crystal, symmetry, method, result
CaYPd4In2, P-6m2, r2SCAN, E_above_hull 11 meV/atom; E_coh per atom 4.22 eV/atom; DOS(EF) 0.50 per eV per atom; unrenormalised electronic heat capacity coefficient 9.36 mJ/(mol K²); ρ 7.97 g/cc
Ba8GeN2, C2/m, r2SCAN+rVV10, E_above_hull 106 meV/atom; E_coh per atom 3.28 eV/atom; DOS(EF) 0.42 per eV per atom; unrenormalised electronic heat capacity coefficient 10.9 mJ/(mol K²); ρ 3.45 g/cc
TaTiSi2C4, P3m1, PBEsol+DMFT, coefficient of the T-linear term in the electronic heat capacity 5.832 mJ/(mol K²)
PdGa3Sn, P21/m, r2SCAN, E_above_hull 99 meV/atom; E_coh per atom 3.35 eV/atom; DOS(EF) 0.31 per eV per atom; unrenormalised electronic heat capacity coefficient 3.65 mJ/(mol K²); ρ 7.76 g/cc; formation energy with SOC -0.177 eV/atom